hexagonal HfZn2 (P6_3/mmc) / PBEsol / compression modulus 125 GPa
orthorhombic C2STi4 (Cmcm) / r2SCAN / compression modulus 188 GPa